Simulation summary

KRhTe2 (P-3m1) / DFT-HSE06 / computed band-gap energy: 1.0 eV
LaCoPdP₂ (P4/nmm), (110) surface plane, 4.1 Å thick layer / r2SCAN+rVV10 / computed band-gap energy: 0.0 eV
Ag3O (P-31m) / DFT-r2SCAN / computed band-gap energy: 0.0 eV
Pb₅S₂SeTe₂ (I4mm), pressure: 6 GPa / GW (G0W0 from HSE06) (remark: doubtful) / computed band-gap energy: 0.3 eV